{"formula": "Ga5P3Te3", "sg": "Pmm2", "case": "at 600 K", "xc": "r2SCAN+rVV10", "lattice thermal conductivity within one 100 nm grain (a) [W/(m K)]": 4.2, "lattice thermal conductivity within one 100 nm grain (b) [W/(m K)]": 1.6, "lattice thermal conductivity within one 100 nm grain (c) [W/(m K)]": 1.8}
{"formula": "PbFI/WSe2 bilayer", "xc": "HSE06 with r2SCAN's spin-orbit shift", "calculated lower sheet's gap [eV]": 1.72, "calculated upper sheet's gap [eV]": 2.77}
{"formula": "La2Ni2Cu3", "sg": "C2/m", "xc": "r2SCAN meta-GGA", "quadrupole coupling size (Ni) [MHz]": 19.3, "highest NQR line (Ni) [MHz]": 9.77}
{"formula": "Sr2Mg3InSn4", "sg": "P-4m2", "xc": "r2SCAN meta-GGA", "unscreened plasma energy of free electrons [eV]": 4.36, "least unscreened plasma energy over polarisations [eV]": 0.47, "lowest plasmon [eV]": 11.55, "sunlight absorbed by an opaque piece [%]": 44, "daylight through a 10 nm film [%]": 18, "width of hyperbolic range [eV]": 0.78}